formula; space group; case; functional; remark; result
Au4Ge3La2Mg; P-4m2, no. 115; -; r2SCAN; -; "small-sphere absorption in water over the 400–700 nm range 16 μm²/μm³; small-sphere absorption in water over the 700–1350 nm range 6.3 μm²/μm³"
Ca2Pt3Ge2; C2/m; -; r2SCAN; -; "single-crystal elastic constant C11 116 GPa; single-crystal elastic constant C12 81.5 GPa; single-crystal elastic constant C13 43.2 GPa; single-crystal elastic constant C22 138 GPa; single-crystal elastic constant C23 75.9 GPa; single-crystal elastic constant C33 191 GPa"
HfPdPt2; P4/mmm, no. 123; -; r2SCAN; -; "partial DOS of Hf 5d states at EF per eV and Hf atom 0.076; partial DOS of Pd 4d states at EF per eV and Pd atom 0.036; partial DOS of Pt 5d states at EF per eV and Pt atom 0.023"
Pt(001) on Mg2SiO4(100) (olivine structure); -; -; r²SCAN+rVV10; this method failed a lab check: a work of adhesion's change between two substrates; "ideal work of separation 1.08 J m-2; interfacial work of adhesion (bounded above by 2γ of the metal) 1.08 J m-2; contact angle 125 deg"
Co2Fe2Mn; Fmm2, no. 42; +1.12% [010]/[001] shear strain; PBEsol; -; "DOS near EF (about ±0.2 eV) 1.252 states/eV per atom; spin polarization near the Fermi level -4.49 %; largest atomic spin magnetic moment 2.574 μB; E(ε) − E(0) 0.222 meV atom⁻¹; shear stress τ 0.573 GPa"
AlH6Lu; R-3m, no. 166; at 4 GPa; PBEsol; doubtful; CBM effective mass 0.26 m_e
BiSiTe3; R-3, no. 148; v_Si; r²SCAN+rVV10 with HSE06 band edges; further charges may be stable; free-to-bound emission linewidth at room temperature (hole capture in charge state -3) 0.23 eV
Te2V3; I4/mmm, no. 139; -; r²SCAN+rVV10; -; "single-axis rms displacement u_rms (V, 298 K) 0.090 Å; single-axis rms displacement u_rms (Te, 298 K) 0.092 Å"
Cs2KInCl4; Cm; -; PBEsol; -; lowest Γ-point phonon frequency excluding acoustic modes (imaginary reported as negative) 26.07 cm⁻¹
Sr2Mg4AgAu3; P-4m2; -; r2SCAN; -; "principal EFG component Vzz at the Sr site 1.18 ×10²¹ V/m²; asymmetry parameter η of the Sr EFG tensor 0.18; Sr quadrupolar coupling constant CQ (absolute value) 8.72 MHz; frequency of the uppermost Sr NQR line 1.45 MHz; principal EFG component Vzz at the Ag site 4.35 ×10²¹ V/m²; asymmetry parameter η of the Ag EFG tensor 0.00"
PdSbO4; Pnc2; -; HSE06; -; theoretical Eg^dir 1.03 eV
Al4NP2Sb; P-4m2, no. 115; -0.8% (110) biaxial strain; r2SCAN; -; lowest Γ-point phonon frequency excluding acoustic modes (imaginary reported as negative) 70.20 cm⁻¹
Sr4Te3S; P2/c; -; r²SCAN+rVV10; -; "principal EFG component Vzz at the S site -0.60 ×10²¹ V/m²; asymmetry parameter η of the S EFG tensor 0.61; S quadrupolar coupling constant CQ (absolute value) 1.00 MHz; frequency of the uppermost S NQR line 0.533 MHz"
C8H26Al2N4; P-1; at 1.5 GPa; rVV10; doubtful; hole eff. mass (directional harmonic avg.) 2.931 m_e
Sr2Gd2Ge2O; I4/mmm; -; r2SCAN; -; "optical reflectivity R at 450 nm 42 %; optical reflectivity R at 550 nm 38 %; optical reflectivity R at 633 nm 39 %; optical reflectivity R at 650 nm 40 %"
Ba3S4Sr; P4/mmm, no. 123; -; HSE06; -; theoretical band gap Eg 3.12 eV
C3N4OZr8; R-3m, no. 166; -; r2SCAN; -; "unscreened plasma frequency 5.19 eV; √⟨v_F²⟩ 7.02 ×10⁵ m/s; resistivity–mean free path product (ρλ) 13.6 ×10⁻¹⁶ Ω m²; minimum plasma frequency 4.97 eV; Drude plasma energy (maximum over directions) 5.61 eV; resistivity scaling figure of merit ρλ for the best axis 11.7 ×10⁻¹⁶ Ω m²"
Ga5RhTi6; Immm, no. 71; -; r2SCAN; -; DOS(EF) 0.63 per eV per atom
Bi5La2Sn; Cmmm, no. 65; -; r²SCAN+rVV10; -; worst-axis ρ0λ 13.5 ×10⁻¹⁶ Ω m²
BaI8Pb3; R-3m, no. 166; -; r²SCAN+rVV10; -; "mean Ba Bader volume 28.2 Å³; mean Pb Bader volume 27.4 Å³; mean I Bader volume 52.1 Å³"
MgRh2Si; P4/mmm, no. 123; -; r2SCAN; -; "ε2 at 3 eV excluding the intraband (Drude) term 11; ε2 at 5 eV excluding the intraband (Drude) term 6.3"
B3Ru2; P63/mmc, no. 194; -; r2SCAN; -; "unscreened plasma energy ħω_pl 4.9 eV; Fermi-surface rms of the electron group velocity 0.68 ×10⁶ m/s; density of states at the Fermi level for both spins 0.18 per eV per atom; dimensionless electron–phonon coupling (EPC) strength λ 0.13; transport e-ph coupling strength (λtr) 0.13; median phonon energy weighted by α_tr²F(ω)/ω 32 meV"
AgAl3As2Te2; P-4m2, no. 115; electrons; HSE06+SOC; -; "maximum power factor divided by relaxation time at room temperature 9.1 ×10¹⁰ W/(m K² s); maximum power factor divided by relaxation time at 600 K 33 ×10¹⁰ W/(m K² s); maximum power factor divided by relaxation time at 900 K 65 ×10¹⁰ W/(m K² s)"
BrF4K; I4/mcm, no. 140; Na_K, 1 out of 4; r2SCAN; -; "a 6.085 Å; unit cell dimension c 10.82 Å; atomic volume change ΔΩ/Ω0 -4.796 %"
CrNi9Al2; P4/mmm; -; r2SCAN; -; "single-crystal elastic constant C11 283 GPa; single-crystal elastic constant C12 161 GPa; single-crystal elastic constant C13 159 GPa; single-crystal elastic constant C33 281 GPa; single-crystal elastic constant C44 145 GPa; single-crystal elastic constant C66 145 GPa"
H interstitial at the NiGe(010)/Ge(001) interface; -; 1.55 x 10^14 cm^-2; HSE06; "another sort of site lies lower; an idealized interface; the same calculation in r2SCAN failed its lab check"; "electron Schottky barrier height 0.59 eV; hole barrier height 0.16 eV"
AsGaSSi; P3m1, no. 156; for T = 600 K; r²SCAN+rVV10; -; "median group speed of heat-carrying modes in the direction of best heat conduction 2.3 km/s; κ-weighted median phonon lifetime for transport along the most conductive direction 17 ps"
Nb3SBr7; P3m1; -; r²SCAN+rVV10; -; "in-plane electron effective mass m*ab 8.4 m_e; electron effective mass along the c axis 1.4 m_e"
Cd3O2S; Cc, no. 9; electrons; r²SCAN+SOC; The undoped crystal's own electrons and holes change the coefficient by 10 μV/K or more up to 10¹⁸ per cm³ at 600 K and up to 10¹⁸ at 900 K, and the second set's often at heavier doping and lower temperature too. Those values hang on the gap, and on giving electrons and holes the same relaxation time. r2SCAN usually makes a gap too narrow. HSE06 gives these bands a gap of 1.14 eV; "thermopower S with 1e+18 carriers/cm³ at room temperature -198 μV/K; thermopower S with 1e+19 carriers/cm³ at room temperature -69 μV/K; thermopower S with 1e+20 carriers/cm³ at room temperature -24 μV/K"
Hf2Sn3W; R-3m, no. 166; -; HSE06; -; "second-order elastic constant C33 277.9 GPa; second-order elastic constant C44 45.80 GPa; Poisson's ratio (Voigt–Reuss–Hill average) 0.418; polycrystalline longitudinal sound velocity 3.728 km/s; transverse sound velocity vt of the polycrystalline aggregate 1.398 km/s; θD^el 171.5 K"
BiLa2O5; C2, no. 5; -; r2SCAN; -; volume 16.9 Å³ per atom
Cs3Cr2Br9; P63/mmc; -; HSE06; -; theoretical band gap Eg 2.96 eV